When C16H10BrFO [P-1] is calculated with r²SCAN+rVV10, the NN C–H separation is 1.08 Å, the NN C–O separation is 1.23 Å, the NN C–F separation is 1.35 Å, the smallest carbon–carbon separation d_min is 1.36 Å and the NN C–Br separation is 1.90 Å.

We ran DFT (r2SCAN) on NaRaSc(BO3)2 [R-3] and found that its NN B–O separation is 1.37 Å, its NN Sc–O separation is 2.09 Å, its NN Na–O separation is 2.39 Å and its NN Ra–O separation is 2.84 Å.

We ran r²SCAN+rVV10 on Ba3BeZr6Cl18 [#167] and found that its NN Be–Zr separation is 2.33 Å, its NN Zr–Cl separation is 2.55 Å and its NN Ba–Cl separation is 3.09 Å.

We ran r²SCAN+U+rVV10 on Rb3Mn2Cl8 [C2/m] and found that its NN Mn–Cl separation is 2.28 Å and its NN Rb–Cl separation is 3.15 Å.

When TlCuOsO5 [C2/c] is calculated with DFT (r2SCAN), the NN Os–O separation is 1.84 Å, the NN Cu–O separation is 1.89 Å and the NN Tl–O separation is 2.50 Å.

When SrLa2Pt [R3m] is calculated with DFT (r2SCAN), the NN La–Pt separation is 2.93 Å and the NN Sr–La separation is 4.25 Å.

We ran DFT (r2SCAN) on LiAl(PO4)F [P-1] and found that its NN P–O separation is 1.53 Å, its NN Al–F separation is 1.84 Å and its NN Li–F separation is 1.93 Å.

When Rb2HfMoN4 [#82] is calculated with DFT (r2SCAN), the NN Mo–N separation is 1.85 Å, the NN Hf–N separation is 2.03 Å and the NN Rb–N separation is 3.04 Å.

We ran r²SCAN+U+rVV10 on KPbCoBr5 [#15] and found that its NN Co–Br separation is 2.41 Å, its NN Pb–Br separation is 2.91 Å and its NN K–Br separation is 3.18 Å.

When LaZnBi2 [I4/mmm] is calculated with r²SCAN+rVV10, the NN Zn–Bi separation is 2.86 Å, the smallest bismuth–bismuth separation d_min is 3.34 Å and the NN La–Bi separation is 3.40 Å.

When CrPaSiO6 [#163] is calculated with r²SCAN+U, the NN Si–O separation is 1.81 Å, the NN Cr–O separation is 2.05 Å and the NN Pa–O separation is 2.17 Å.

When La3Pt3Al8 [#12] is calculated with DFT (r2SCAN), the NN Pt–Al separation is 2.54 Å and the NN La–Al separation is 3.07 Å.

When Li2EuSiO4 [#152] is calculated with DFT (r2SCAN), the NN Si–O separation is 1.64 Å, the NN Li–O separation is 1.93 Å and the NN Eu–O separation is 2.55 Å.

When double perovskite Sr2CoOsO6 [#87] is calculated with DFT (r2SCAN), the NN Os–O separation is 1.93 Å, the NN Co–O separation is 1.97 Å and the NN Sr–O separation is 2.64 Å.

We ran r²SCAN+rVV10 on C17H14BFN2O2 [P21] and found that its NN H–N separation is 1.01 Å, its NN C–H separation is 1.08 Å, its NN C–O separation is 1.31 Å, its NN C–N separation is 1.35 Å, its smallest carbon–carbon separation d_min is 1.39 Å and its NN B–F separation is 1.41 Å.

We ran DFT (r2SCAN) on Mg4Sc3Si8O24 [#3] and found that its NN Si–O separation is 1.58 Å, its NN Sc–O separation is 1.98 Å and its NN Mg–O separation is 2.00 Å.

When BaCoPuSe3 [#63] is calculated with r²SCAN+rVV10, the NN Co–Se separation is 2.48 Å, the NN Pu–Se separation is 2.86 Å and the NN Ba–Se separation is 3.27 Å.

When AgSb2F11 [#140] is calculated with DFT (r2SCAN), the NN Sb–F separation is 1.86 Å and the NN Ag–F separation is 2.61 Å.

When CeSnCl6 [#163] is calculated with r²SCAN+rVV10, the NN Ce–Cl separation is 2.64 Å and the NN Sn–Cl separation is 2.77 Å.

When Ca3Ni3Zn [#63] is calculated with DFT (r2SCAN), the smallest nickel–nickel separation d_min is 2.38 Å, the NN Ni–Zn separation is 2.45 Å and the NN Ca–Ni separation is 2.81 Å.

We ran DFT (r2SCAN) on MnGeO [#1] and found that its NN Ge–O separation is 1.89 Å, its NN Mn–O separation is 1.99 Å and its smallest germanium–germanium separation d_min is 2.65 Å.

We ran DFT (r2SCAN) on PdPtCuIn [I-4m2] and found that its NN Pd–Cu separation is 2.74 Å, its NN Pd–In separation is 2.74 Å and its NN Pt–Cu separation is 2.74 Å.

We ran r²SCAN+rVV10 on C8H7Cl4N2O2 [P21/m] and found that its NN H–N separation is 1.02 Å, its NN C–H separation is 1.09 Å, its NN C–N separation is 1.15 Å, its NN C–O separation is 1.26 Å, its smallest carbon–carbon separation d_min is 1.37 Å and its NN C–Cl separation is 1.71 Å.

We ran DFT (r2SCAN) on Ca3InGa [#63] and found that its NN Ca–Ga separation is 3.18 Å and its NN Ca–In separation is 3.20 Å.

We ran DFT (r2SCAN) on La2PtSi3 [#69] and found that its smallest silicon–silicon separation d_min is 2.38 Å, its NN Pt–Si separation is 2.39 Å, its NN La–Si separation is 3.24 Å and its NN La–Pt separation is 3.27 Å.

When TlCuRhCl6 [#5] is calculated with r²SCAN+rVV10, the NN Cu–Cl separation is 2.28 Å, the NN Rh–Cl separation is 2.32 Å and the NN Tl–Cl separation is 3.09 Å.

We ran DFT (r2SCAN) on TeOF2 [#4] and found that its NN Te–O separation is 1.92 Å and its NN Te–F separation is 1.93 Å.

We ran r²SCAN+rVV10 on Rb2Sb2Te3S [P1] and found that its NN Sb–S separation is 2.39 Å, its NN Sb–Te separation is 2.78 Å and its NN Rb–S separation is 3.32 Å.

We ran DFT (r2SCAN) on LiCu3MnSe4 [P-43m] and found that its NN Mn–Se separation is 2.41 Å, its NN Cu–Se separation is 2.44 Å and its NN Li–Se separation is 2.50 Å.

We ran DFT (r2SCAN) on Mg2ZrIr3 [#65] and found that its NN Mg–Ir separation is 2.70 Å and its NN Zr–Ir separation is 2.71 Å.

When CrPuO6 [C2] is calculated with r²SCAN+rVV10, the NN Cr–O separation is 1.64 Å and the NN Pu–O separation is 1.74 Å.

When SrCaCu [#63] is calculated with DFT (r2SCAN), the smallest copper–copper separation d_min is 2.48 Å, the NN Ca–Cu separation is 2.98 Å and the NN Sr–Cu separation is 3.47 Å.